formula  symmetry  functional  minimum spin-wave velocity [km s⁻¹]
KNaFeO3  C2/c  r2SCAN  0.57